Crystal  Space group  Functional  Volume of the conventional unit cell [Å³]  Number of atoms in the cell
monoclinic cobalt monogermanide  C2/m  optPBE-vdW  216.7  16